CuZn2WO6 (space group P1) by DFT-r2SCAN → absolute value of the spin moment μ_S at the Cu site (SOC included) 0.66 μ_B
C4H8Cl2CoO2 (space group No. 15), for T = 300 K by r2SCAN+rVV10 → third-order force as a percentage of the second-order force for classical thermal displacements 12
β-GaS (space group P63/mmc), +1.2% shear strain between [1-100] and [0001] by rVV10 → lowest optical phonon frequency at Γ (imaginary shown as negative) 23.55 cm⁻¹
MgH4O2Cl2 (space group No. 12) by DD-r2SCANH → theoretical minimum direct energy gap 9.215 eV